Calculated properties

DFT-r2SCAN gives Sc₁₄K₄S₂₁ in C2/m a unit cell volume (78 atoms) of 1774 Å³.
DFT-PBEsol gives AlIr₃ in I4/mcm a unit cell volume (Z = 4) of 222.5 Å³.
PET-OMAD-S (machine-learned potential) predicts that PtAg in P4/mmm has a unit cell volume of 31.31 Å³ and a number of formula units Z of 1.
DFT-PBEsol predicts that Pt3Cu2In in Cmmm has a unit cell volume (Z = 4) of 347.7 Å³.
PET-OMat-S (machine-learned potential) predicts that Ir₂CaSrSi₂ in P4mm has a unit cell volume of 131.0 Å³ and a number of formula units Z of 1.
DFT-PBEsol gives PbGe₁₁Si₂ in R3m a unit cell volume (hexagonal axes) of 987.3 Å³, a number of formula units Z of 3 and a volume per atom of 23.51 Å³.
DFT-PBEsol gives inverse perovskite strontium lithium hydride a unit cell volume of 53.42 Å³ and a number of formula units Z of 1.
SevenNet-l3i5 (machine-learned potential) predicts that α-cobalt has a unit cell volume of 21.62 Å³, a number of atoms in the cell of 2 and a volume per atom of 10.81 Å³.
DFT-r2SCAN gives VCuO₃ in C2/c a unit cell volume of 523.2 Å³, a number of atoms in the cell of 40 and a volume per atom of 13.08 Å³.
r2SCAN+rVV10 predicts that Na2Mg(CO3)2 in R-3 has a unit cell volume (hexagonal axes) of 336.9 Å³ and a number of atoms in the cell of 33.
r2SCAN+D4 gives kermesite (antimony oxysulfide) in P1̄ a unit cell volume (20 atoms) of 436.4 Å³ and a volume per atom of 21.82 Å³.
rVV10 predicts that Sn₂MoSe₆ in C2/m has a unit cell volume of 457.6 Å³ and a number of atoms in the cell of 18.
vdW-DF-cx gives fcc argon a unit cell volume (4 atoms) of 171.4 Å³.
r2SCAN+U predicts that rutile manganese(II) fluoride in P4₂/mnm has a unit cell volume of 79.26 Å³, a number of formula units Z of 2 and a volume per atom of 13.21 Å³.
DFT-r2SCAN gives BeCd4S5 in I-4 a unit cell volume (Z = 2) of 452.9 Å³ and a volume per atom of 22.65 Å³.
DFT-r2SCAN gives Mg4Ag3 in I4/mmm a unit cell volume (14 atoms) of 259.4 Å³.